Computed values

1. CuAu-type copper indium telluride, temperature: 300 K: r2SCAN+rVV10 50% quantile of the κ$_{L}$-weighted phonon frequency distribution 34 cm-1, 90% quantile of the κ$_{L}$-weighted phonon frequency distribution 69 cm-1
2. copper(II) metaarsenite in No. 135, temperature: 300 K: r2SCAN 50% quantile of the κ$_{L}$-weighted phonon frequency distribution 153 cm-1, 90% quantile of the κ$_{L}$-weighted phonon frequency distribution 445 cm-1
3. W2SeS3 in P-6m2, at 300 K: r2SCAN+rVV10 50% quantile of the κ$_{L}$-weighted phonon frequency distribution 97 cm-1, 90% quantile of the κ$_{L}$-weighted phonon frequency distribution 140 cm-1
4. Y$_{2}$CS in No. 166, temperature: 600 K: r2SCAN 50% quantile of the κ$_{L}$-weighted phonon frequency distribution 95 cm-1, 90% quantile of the κ$_{L}$-weighted phonon frequency distribution 224 cm-1
5. Mg6HfO8 in Fm-3m, at 300 K: r2SCAN 50% quantile of the κ$_{L}$-weighted phonon frequency distribution 88 cm-1, 90% quantile of the κ$_{L}$-weighted phonon frequency distribution 239 cm-1
6. CuInSnSe4 in I-4, at 600 K: r2SCAN+rVV10 50% quantile of the κ$_{L}$-weighted phonon frequency distribution 31 cm-1, 90% quantile of the κ$_{L}$-weighted phonon frequency distribution 55 cm-1
7. chalcopyrite Ga$_{2}$AsP, temperature: 600 K: r2SCAN 50% quantile of the κ$_{L}$-weighted phonon frequency distribution 54 cm-1, 90% quantile of the κ$_{L}$-weighted phonon frequency distribution 123 cm-1
8. BaSc$_{2}$(P$_{2}$O$_{7}$)$_{2}$ in No. 2, temperature: 300 K: r2SCAN 50% quantile of the κ$_{L}$-weighted phonon frequency distribution 75 cm-1, 90% quantile of the κ$_{L}$-weighted phonon frequency distribution 297 cm-1
9. ScSnNbO6 in P42nm, at 300 K: r2SCAN 50% quantile of the κ$_{L}$-weighted phonon frequency distribution 81 cm-1, 90% quantile of the κ$_{L}$-weighted phonon frequency distribution 205 cm-1
10. FeAl(BO$_{3}$)$_{2}$ in No. 148, temperature: 600 K: r2SCAN+U 50% quantile of the κ$_{L}$-weighted phonon frequency distribution 141 cm-1, 90% quantile of the κ$_{L}$-weighted phonon frequency distribution 361 cm-1
11. Mg$_{3}$ZnO$_{4}$ in No. 8, temperature: 300 K: r2SCAN 50% quantile of the κ$_{L}$-weighted phonon frequency distribution 97 cm-1, 90% quantile of the κ$_{L}$-weighted phonon frequency distribution 269 cm-1
12. parawollastonite (calcium metasilicate), temperature: 600 K: r2SCAN 50% quantile of the κ$_{L}$-weighted phonon frequency distribution 68 cm-1, 90% quantile of the κ$_{L}$-weighted phonon frequency distribution 300 cm-1
13. AlSiTe$_{3}$ in No. 162, temperature: 600 K: r2SCAN+rVV10 50% quantile of the κ$_{L}$-weighted phonon frequency distribution 45 cm-1, 90% quantile of the κ$_{L}$-weighted phonon frequency distribution 80 cm-1
14. scheelite-type lutetium orthovanadate in No. 88, temperature: 600 K: r2SCAN 50% quantile of the κ$_{L}$-weighted phonon frequency distribution 64 cm-1, 90% quantile of the κ$_{L}$-weighted phonon frequency distribution 312 cm-1
15. Y2CSe in R-3m, at 300 K: r2SCAN 50% quantile of the κ$_{L}$-weighted phonon frequency distribution 97 cm-1, 90% quantile of the κ$_{L}$-weighted phonon frequency distribution 169 cm-1
16. Rb2Sn(IO3)6 in R-3, at 600 K: r2SCAN 50% quantile of the κ$_{L}$-weighted phonon frequency distribution 35 cm-1, 90% quantile of the κ$_{L}$-weighted phonon frequency distribution 188 cm-1
17. BiSbSe3 in Pnma, at 300 K: r2SCAN+rVV10 50% quantile of the κ$_{L}$-weighted phonon frequency distribution 24 cm-1, 90% quantile of the κ$_{L}$-weighted phonon frequency distribution 84 cm-1
18. In$_{4}$GeSb$_{2}$Te in No. 121, temperature: 300 K: r2SCAN+rVV10 50% quantile of the κ$_{L}$-weighted phonon frequency distribution 28 cm-1, 90% quantile of the κ$_{L}$-weighted phonon frequency distribution 67 cm-1
19. Cu2FeSnS4 in P-42m, at 300 K: r2SCAN 50% quantile of the κ$_{L}$-weighted phonon frequency distribution 40 cm-1, 90% quantile of the κ$_{L}$-weighted phonon frequency distribution 74 cm-1
20. ZnMnGa$_{4}$S$_{8}$ in No. 5, temperature: 600 K: r2SCAN 50% quantile of the κ$_{L}$-weighted phonon frequency distribution 47 cm-1, 90% quantile of the κ$_{L}$-weighted phonon frequency distribution 83 cm-1
21. SrZn$_{2}$As$_{2}$ in No. 164, temperature: 300 K: r2SCAN 50% quantile of the κ$_{L}$-weighted phonon frequency distribution 51 cm-1, 90% quantile of the κ$_{L}$-weighted phonon frequency distribution 120 cm-1
22. SrCoP$_{2}$O$_{7}$ in No. 14, temperature: 600 K: r2SCAN+U 50% quantile of the κ$_{L}$-weighted phonon frequency distribution 57 cm-1, 90% quantile of the κ$_{L}$-weighted phonon frequency distribution 160 cm-1
23. MoSiP$_{3}$O$_{11}$ in No. 167, temperature: 600 K: r2SCAN+U 50% quantile of the κ$_{L}$-weighted phonon frequency distribution 48 cm-1, 90% quantile of the κ$_{L}$-weighted phonon frequency distribution 197 cm-1
24. V8N in P42/mnm, at 300 K: r2SCAN 50% quantile of the κ$_{L}$-weighted phonon frequency distribution 144 cm-1, 90% quantile of the κ$_{L}$-weighted phonon frequency distribution 225 cm-1
25. Sr$_{3}$Ga$_{2}$O$_{6}$ in No. 139, temperature: 300 K: r2SCAN 50% quantile of the κ$_{L}$-weighted phonon frequency distribution 79 cm-1, 90% quantile of the κ$_{L}$-weighted phonon frequency distribution 303 cm-1
26. Ba$_{2}$MgAs$_{2}$ in No. 36, temperature: 300 K: r2SCAN+rVV10 50% quantile of the κ$_{L}$-weighted phonon frequency distribution 34 cm-1, 90% quantile of the κ$_{L}$-weighted phonon frequency distribution 85 cm-1
27. LiMn4O8 in P212121, at 300 K: r2SCAN+U 50% quantile of the κ$_{L}$-weighted phonon frequency distribution 71 cm-1, 90% quantile of the κ$_{L}$-weighted phonon frequency distribution 129 cm-1
28. Gd$_{2}$W$_{4}$O$_{15}$ in No. 14, temperature: 300 K: r2SCAN 50% quantile of the κ$_{L}$-weighted phonon frequency distribution 28 cm-1
29. Ruddlesden-Popper barium orthostannate, temperature: 600 K: r2SCAN 50% quantile of the κ$_{L}$-weighted phonon frequency distribution 55 cm-1, 90% quantile of the κ$_{L}$-weighted phonon frequency distribution 291 cm-1
30. InAl2N3 in Cc, at 300 K: r2SCAN 50% quantile of the κ$_{L}$-weighted phonon frequency distribution 76 cm-1, 90% quantile of the κ$_{L}$-weighted phonon frequency distribution 247 cm-1
31. La$_{5}$InS$_{8}$ in No. 82, temperature: 300 K: r2SCAN 50% quantile of the κ$_{L}$-weighted phonon frequency distribution 34 cm-1, 90% quantile of the κ$_{L}$-weighted phonon frequency distribution 106 cm-1
32. PbMn$_{2}$SnO$_{8}$ in No. 65, temperature: 600 K: r2SCAN+U 50% quantile of the κ$_{L}$-weighted phonon frequency distribution 91 cm-1, 90% quantile of the κ$_{L}$-weighted phonon frequency distribution 313 cm-1